Calculated properties

| compound | space group | case | method | mean tensile surface stress (τ11 + τ22)/2 [N/m] |
|---|---|---|---|---|
| Eu2W3O12 (europium(III) tungstate) | C2/c, no. 15 | (010) facet, top layer 4 O, then 2 O | DFT (r2SCAN) | 0.4 |